First-principles data

With PBE, we obtain for Pb₃Zr₂TiO₉ [No. 38] a volume of the unit cell of 426.9 Å³ and a number of formula units Z of 2.
With PBEsol, we obtain for PtRuGeSi [Pm] a cell volume V of 117.0 Å³, a number of formula units Z of 2 and a volume per atom of 14.62 Å³.
With r²SCAN, we obtain for CeNb₃O₉ [No. 33] a unit cell volume of 628.2 Å³ and a number of atoms in the cell of 52.
With r²SCAN, we obtain for Fe2TiSi [Fm-3m] a volume of the conventional unit cell of 179.5 Å³ and a number of atoms in the cell of 16.
Calculations on Nb3As2 [P4/m] with r²SCAN yield a cell volume of 345.0 Å³, a number of formula units Z of 4 and a volume per atom of 17.25 Å³.
With LDA, we obtain for PbSnO2 [P4mm] a cell volume V of 70.51 Å³ and a number of formula units Z of 1.
With PBEsol, we obtain for In₂PAs [No. 156] a unit-cell volume of 107.1 Å³ and a number of formula units Z of 1.
With r2SCAN+U, we obtain for CeLuPaO₆ [No. 164] a conventional cell volume of 238.7 Å³ and a number of atoms in the cell of 18.
With PET-OMat-S (machine-learned potential), we obtain for CuCoPtPd [No. 47] a cell volume (4 atoms) of 54.48 Å³ and a volume per atom of 13.62 Å³.
With HISS, we obtain for Ga₂AlB₂N₅ [No. 160] a unit-cell volume (hexagonal axes, Z = 3) of 264.0 Å³.
Calculations on face-centered cubic Co with PBEsol yield a cell volume V (4 atoms) of 42.13 Å³.
With r2SCAN+rVV10, we obtain for Cs₂AgAuCl₆ [No. 20] a cell volume (40 atoms) of 1209 Å³.
With r²SCAN, we obtain for Nd₃BeAlS₇ [No. 173] a volume of the unit cell (Z = 2) of 518.4 Å³ and a volume per atom of 21.60 Å³.
With PBE, we obtain for CsIrSe₂ [No. 194] a cell volume V (8 atoms) of 207.4 Å³.
With r²SCAN, we obtain for ordered VSb₀.₅P₀.₅ [No. 63] a unit cell volume of 273.4 Å³, a number of atoms in the cell of 16 and a volume per atom of 17.09 Å³.
With vdW-DF3-opt1, we obtain for SiNH₆F [No. 160] a unit cell volume (hexagonal axes) of 269.6 Å³, a number of formula units Z of 3 and a volume per atom of 9.986 Å³.
Calculations on MgCoO₂ [No. 47] with SevenNet-l3i5 (machine-learned potential) yield a cell volume (Z = 1) of 39.02 Å³.
Calculations on Cs₂Na₂Mg₄SbAs₃ [No. 107] with PET-MAD-S 1.6 (machine-learned potential) yield a conventional cell volume (24 atoms) of 726.8 Å³ and a volume per atom of 30.29 Å³.
With BEEF-vdW, we obtain for Hg₃Zn₄Te₇ [No. 160] a cell volume (hexagonal axes) of 1410 Å³, a number of formula units Z of 3 and a volume per atom of 33.57 Å³.
With r2SCAN+rVV10, we obtain for LiEuInS₃ [No. 63] a unit cell volume of 483.1 Å³ and a number of atoms in the cell of 24.
With r²SCAN, we obtain for Cs₂ReI₆ [No. 225] a unit cell volume of 1575 Å³ and a number of formula units Z of 4.
With HSE06, we obtain for PtSbS [No. 198] a conventional cell volume of 239.2 Å³ and a number of atoms in the cell of 12.
Calculations on CaB₄O₆F₂ [No. 2] with r2SCAN+rVV10 yield a conventional cell volume of 295.1 Å³ and a number of formula units Z of 2.
Calculations on IrPS [No. 198] with PBEsol yield a unit cell volume of 178.6 Å³ and a number of formula units Z of 4.